Computed values

Zr3CoPtNiAl3 [P3], neutral O interstitial, 27-atom cell, from the pure elements / r2SCAN / formation energy: -2.22 eV
orthorhombic Nb5Cr [Cmmm, #65], neutral hydrogen interstitial, 24-atom host supercell, Cr-rich regime / HSE06 (remark: doubtful: it includes the strain energy of another functional's geometry) / formation energy: -0.62 eV
Ta5Sb4 [I4/m], neutral Ta-on-Sb antisite, 27-atom cell, Sb-rich / r2SCAN / formation energy: 2.79 eV
orthorhombic Ba2ZnAs2 [Ibam, #72], neutral barium vacancy, barium-rich environment / r2SCAN+rVV10 / formation energy: 4.02 eV